LDA run on tetragonal ordered Hf₀.₅Zr₀.₅H₂ [P4/mmm] finished: average volume per atom = 8.5 Å^3/atom
r2SCAN run on cubic CuCo₄InSe₈ [F-43m] finished: Fröhlich α (electrons) = 0.051, conduction-band polaron binding energy = 1.0 meV, electron polaron effective mass = 0.62 m_e, valence-band Fröhlich constant = 0.085, hole polaron binding energy = 1.7 meV, m_pol (holes) = 3.0 m_e
r2SCAN run on tetragonal Hg₂GeS₄ [I-4] finished: energy above the ground-state hull = 12 meV atom⁻¹, cohesive energy Ec = 2.67 eV/atom, D_calc = 5.95 g/cm³, formation energy E_f calculated with spin–orbit coupling (SOC) = -0.306 eV/atom
r2SCAN+rVV10 and r2SCAN run on monoclinic InSbSe [Cm] finished: maximum thickness-shear-mode (TSM) coupling coefficient k² = 6.0 %, maximum effective transverse piezoelectric coefficient e31,f = 0.35 C/m², highest figure of merit for piezoelectric energy harvesting = 0.82 GPa
r2SCAN+rVV10 run on orthorhombic Sb [Pmma] finished: absorptive part of the interband relative permittivity at 0.5 eV = 119, absorptive part of the interband relative permittivity at 0.75 eV = 72, absorptive part of the interband relative permittivity at 1 eV = 61, absorptive part of the interband relative permittivity at 1.25 eV = 59, absorptive part of the interband relative permittivity at 1.5 eV = 63, absorptive part of the interband relative permittivity at 2 eV = 25
BLYP run on Ca3Al2Si2 [Immm] (remark: doubtful: it includes the strain energy of another functional's geometry) finished: enthalpy of formation = -0.56 eV/atom
PBE0 run on α-Al₂O₃, germanium incorporated on the aluminum sublattice complexed with fluorine incorporated on the oxygen sublattice (remark: some electrons of F_O–Ge_Al(-3) may be the host's own) finished: pairing energy (isolated defects minus complex) for F_O′ + Ge_Al′′ -> (F_O–Ge_Al)′′′ = 2.14 eV
r2SCAN run on monoclinic La₃Ga₂Ge₄ [C2/m] finished: average volume per atom = 23.8 Å^3/atom
r2SCAN run on monoclinic Y₂Ti₄O₁₁ [C2/c], at 300 K finished: a-axis lattice thermal conductivity = 1.9 W/(m K), b-axis lattice thermal conductivity = 3.0 W/(m K), LTC along the c-axis = 2.4 W/(m K)
r2SCAN run on rhombohedral MnCo₃Si₄ [R3] finished: plasma energy ħω_p = 0.58 eV, rms electron group velocity at EF = 1.74 ×10⁵ m/s, ρ0 × λ = 284 ×10⁻¹⁶ Ω m², minimum plasma energy ħω_p = 0.34 eV, maximum plasma energy ħω_p = 0.88 eV, ρλ along the most favorable axis = 137 ×10⁻¹⁶ Ω m²
r2SCAN shifted to the HSE06 gap run on YPS4 [I41/acd] finished: threshold energy for direct absorption of 1 per micrometer = 3.27 eV, calculated blueshift of the absorption onset from the bandgap = 0.07 eV, threshold energy for direct absorption of 10 per micrometer = 4.12 eV, 589 nm absorption coefficient due to k-conserving transitions = 0.00 per μm, limiting efficiency of a 0.5-micrometre-thick solar cell based on the direct absorption spectrum = 2.2 %
r2SCAN run on orthorhombic Sc₄Ni₃Ir [Pmmm] finished: ⟨q_Bader⟩(Sc) = 1.52 e, ⟨q_Bader⟩(Ni) = -1.37 e, ⟨q_Bader⟩(Ir) = -1.99 e
AMSET (on HSE06's bands) run on scheelite-type ZrGeO₄ finished: electron mobility (μe) in the PD = 37.6 cm² V⁻¹ s⁻¹, photodiode hole mobility μh = 9.9 cm² V⁻¹ s⁻¹
r2SCAN run on KHg2AlS4 [I222] finished: lowest optical-branch frequency at the BZ center (negative for an imaginary mode) = 36.83 cm-1, mean high-frequency relative permittivity = 4.894, polarization-averaged long-wavelength refractive index = 2.212
PET-OMat-S (machine-learned potential) run on CaIrFeGe2 [I-4m2] finished: G_VRH = 50.51 GPa, E_Hill = 130.6 GPa, elastic constant C11 = 178.7 GPa, elastic constant C12 = 61.33 GPa, elastic constant C13 = 80.81 GPa, elastic constant C33 = 144.6 GPa
r2SCAN run on hexagonal ordered ZrSb₀.₅As₀.₅ [P6₃/mmc] finished: Zr-site Vzz = -2.40 ×10²¹ V/m², asymmetry parameter of the electric field gradient at Zr = 0.00, magnitude of the Zr quadrupole coupling constant = 10.2 MHz, highest-frequency Zr NQR line = 3.07 MHz, Sb-site Vzz = -3.85 ×10²¹ V/m², asymmetry parameter of the electric field gradient at Sb = 0.00
r2SCAN shifted to the HSE06 gap+SOC run on Aurivillius-phase BaBi₂Ta₂O₉ [I4/mmm] finished: real part of the refractive index at 589 nm with the electric field perpendicular to c = 2.41, n (E ∥ c, λ = 589 nm) = 2.33
r2SCAN+rVV10 with HSE06 band edges run on Fm-3m BaTe(100) on R-3m RbTmO2(10-14), fit 2 (remark: 4f levels left out) finished: Ev(film) - Ev(substrate) = 1.22 eV, Ec(film) - Ec(substrate) = -1.85 eV
PBEsol+D3(BJ) run on Mg6SeTe5 [R3] finished: hole effective mass (harmonic mean over directions) = 0.464 m_e
r2SCAN+rVV10 shifted to the HSE06 gap run on US2Cl2 [C2/m] finished: refractive index at 34° from [001] at a wavelength of 589 nm = 2.09, n (λ = 589 nm, E at 12° to a) = 2.20, refractive index for 589 nm light polarised parallel to the b-axis = 2.27
PET-OMAD-S (machine-learned potential) run on cubic Li₂O [Fm-3m], +3% uniaxial strain along [001] finished: lowest optical-branch frequency at the BZ center (negative for an imaginary mode) = 420.4 cm-1
r2SCAN run on MnNi6As [P4/mmm] finished: absorptive part of the interband relative permittivity at 3 eV = 15, absorptive part of the interband relative permittivity at 5 eV = 7.3
rVV10 run on rhombohedral NbSnPtTe₆ [R3], -1% biaxial strain in the (0001) plane finished: electronic DOS in a window of about ±0.2 eV centered on the Fermi energy = 0.551 states/eV per atom, E(ε) − E(0) = 1.411 meV atom⁻¹, mean in-plane normal stress in the tension-positive convention = -0.701 GPa
r2SCAN shifted to the HSE06 gap run on HgMn(SeCN)4 [I-4] finished: long-wavelength refractive index = 2.04, electronic dielectric constant = 4.15, real part of the complex refractive index at 589 nm = 2.14, birefringence in the long-wavelength limit = 0.152, birefringence at 589 nm = 0.196, Abbe number (νd) = 12